r2SCAN meta-GGA gives ZrRhPdGa (F-43m, cubic) a DOS at the Fermi level of 0.66 per eV per atom. r2SCAN meta-GGA gives Ti2Mn3Fe (R-3m, rhombohedral) an absorptive part of the interband relative permittivity at 0.5 eV of 76, an absorptive part of the interband relative permittivity at 0.75 eV of 63, an absorptive part of the interband relative permittivity at 1 eV of 46, an absorptive part of the interband relative permittivity at 1.25 eV of 41, an absorptive part of the interband relative permittivity at 1.5 eV of 42 and an absorptive part of the interband relative permittivity at 2 eV of 32. r2SCAN meta-GGA gives MoRu3 (P63/mmc, hexagonal) a Mo 4d partial density of states at the Fermi level per eV per Mo atom of 0.62 and a Ru 4d partial density of states at the Fermi level per eV per Ru atom of 0.97. r2SCAN meta-GGA gives Zr6Ge2Si (P-62m) a ħω_p (intraband, unscreened) of 2.74 eV, a lowest unscreened intraband plasma energy over electric-field directions of 1.85 eV, a lowest plasmon excitation energy of 17.17 eV, a negative of the ratio of the real to the imaginary part of the permittivity at 633 nm of 0.17, a solar absorptance of an opaque sample of 46 % and a visible transmittance T_vis at a film thickness of 10 nm of 29 %. HSE06 hybrid DFT gives the (11-20) surface of Zr2B (R3m) (4.8 Å film) (remark: doubtful: it includes the strain energy of another functional's geometry) a surface energy per unit area of 2.17 J/m2. r2SCAN meta-GGA gives La4Pt2Au3 (P-3m1, trigonal) an absorptive part of the interband relative permittivity at 3 eV of 8.8 and an absorptive part of the interband relative permittivity at 5 eV of 9.0. rSCAN predicts that NaN3 (sodium azide) (R-3m, rhombohedral) has a hole effective mass (harmonic mean over directions) of 2.196 m_0. r2SCAN+rVV10 predicts that C16H28N6O16U2 (P-1, triclinic) has an E_hull of 290 meV atom⁻¹, a cohesive energy (E_coh) of 4.71 eV atom⁻¹, a ρ of 2.79 g/cm^3 and a ΔHf (incl. SOC) of -0.669 eV atom⁻¹.